Calculated properties

## monoclinic Si₅Ge₃Sn₂ [Cm]
DFT-PBEsol results
unit cell volume (20 atoms): 466.7 Å³

## tetragonal ScIrIn₅ [P4/mmm]
DFT-r2SCAN results
volume of the conventional unit cell (7 atoms): 153.4 Å³

## monoclinic Ag₂HfTe₃ [C2/m]
r2SCAN+rVV10 results
unit cell volume (Z = 4): 660.2 Å³

## orthorhombic LiEuAs [Pnma]
PBE+U results
unit cell volume: 274.7 Å³
number of formula units Z: 4

## monoclinic ZrSi₃O₈ [C2/m]
revTPSS results
unit-cell volume (24 atoms): 217.2 Å³

## rhombohedral PbSnSSe [R3m]
PET-OMAD-S (machine-learned potential) results
volume of the unit cell (hexagonal axes): 1248 Å³
number of atoms in the cell: 48

## rhombohedral MgGa₄P₄S [R3m]
DFT-r2SCAN results
unit cell volume (hexagonal axes, Z = 3): 623.3 Å³

## 2H-GaAs
DFT-r2SCAN results
unit-cell volume (4 atoms): 91.02 Å³

## orthorhombic Ag₃SbTe₃ [Pnma]
r2SCAN+rVV10 results
cell volume: 798.6 Å³
number of formula units Z: 4

## rhombohedral Ru₃WGe₄ [R3]
DFT-PBEsol results
unit cell volume (hexagonal axes): 345.2 Å³
number of atoms in the cell: 24

## monoclinic KLiInAs₂ [C2/m]
r2SCAN+rVV10 results
unit cell volume (20 atoms): 497.2 Å³

## trigonal HfTiNBr₂ [P3m1]
DFT-r2SCAN results
cell volume V (Z = 1): 93.55 Å³
volume per atom: 18.71 Å³

## rhombohedral Ti₃Cr₂ [R-3m]
DFT-PBEsol results
cell volume V (hexagonal axes): 211.4 Å³
number of atoms in the cell: 15

## tetragonal Pb₂ZrTiO₆ [P4/mmm]
DFT-PBEsol results
unit cell volume (10 atoms): 131.2 Å³

## monoclinic In₃GaP₃Sb [Pm]
DFT-PBEsol results
volume of the unit cell: 209.3 Å³
number of formula units Z: 1
volume per atom: 26.16 Å³

## orthorhombic HgC₄N₂H₄Cl₂ [Imma]
r2SCAN+rVV10 results
volume of the conventional unit cell: 667.2 Å³
number of atoms in the cell: 52
volume per atom: 12.83 Å³